{"compound": "Al5Pd3Sr", "space_group": "Cmcm, orthorhombic", "method": "r²SCAN", "imaginary part of the interband dielectric function at 0.5 eV": 88, "imaginary part of the interband dielectric function at 0.75 eV": 52, "imaginary part of the interband dielectric function at 1 eV": 34, "imaginary part of the interband dielectric function at 1.25 eV": 29, "imaginary part of the interband dielectric function at 1.5 eV": 21, "imaginary part of the interband dielectric function at 2 eV": 9.9}
{"compound": "AgCu3", "space_group": "Pmma, orthorhombic", "method": "r²SCAN", "imaginary part of the interband dielectric function at 0.5 eV": 23, "imaginary part of the interband dielectric function at 0.75 eV": 5.6, "imaginary part of the interband dielectric function at 1 eV": 2.2, "imaginary part of the interband dielectric function at 1.25 eV": 1.0, "imaginary part of the interband dielectric function at 1.5 eV": 0.58, "imaginary part of the interband dielectric function at 2 eV": 5.7}
{"compound": "AuYO", "space_group": "P4/nmm, tetragonal", "method": "r²SCAN", "imaginary part of the interband dielectric function at 3 eV": 9.4, "imaginary part of the interband dielectric function at 5 eV": 5.8}
{"compound": "Hf2AuC", "space_group": "Cmcm", "method": "r²SCAN", "imaginary part of the interband dielectric function at 0.5 eV": 39, "imaginary part of the interband dielectric function at 0.75 eV": 46, "imaginary part of the interband dielectric function at 1 eV": 29, "imaginary part of the interband dielectric function at 1.25 eV": 20, "imaginary part of the interband dielectric function at 1.5 eV": 15, "imaginary part of the interband dielectric function at 2 eV": 15}